First-principles data

At the HSE06 hybrid DFT level, N₂SeTh₂ (P3̄m1, no. 164) shows a volume of the unit cell (Z = 1) of 100.5 Å³.